Computed values

orthorhombic Cd1 N2 Si1 (space group Pna2₁) / r²SCAN / switching barrier upper bound: 442 meV/atom / ideal switching field upper bound: 75.6 MV/cm / non-polar reference's energy above the crystal: 442 meV/atom
monoclinic Bi1 O4 W1 (space group P2₁/c) / r²SCAN+U / bulk modulus: 97 GPa
tetragonal Pt12 V1 Y3 (space group P4/mmm) / r²SCAN / states at the Fermi level: 0.69 per eV per atom
monoclinic Cl1 La4 P2 Se1 (space group P2/m) / r²SCAN+rVV10 / absorption of a small sphere in water (400 to 700 nm): 13 μm²/μm³ / absorption of a small sphere in water (700 to 1350 nm): 27 μm²/μm³
Hg5 Mn2, (100) slab, about 10 Å thick / HSE06 / magnetic moment: 1.2 μB per atom
monoclinic La2 Mn1 S6 Ti1 (space group P2₁/c) / r²SCAN / isochoric specific heat at 298 K: 0.403 J/(g K)
tetragonal Au1 Cu1 In2 Te4 (space group I4̄) / r²SCAN+rVV10 / rms displacement along one axis at 298 K (Cu): 0.146 Å / rms displacement along one axis at 298 K (Au): 0.188 Å / rms displacement along one axis at 298 K (In): 0.128 Å / rms displacement along one axis at 298 K (Te): 0.122 Å
NiFeVO5 (space group C2/c) / HSE06 / mean altermagnetic splitting in HSE06: 0.076 eV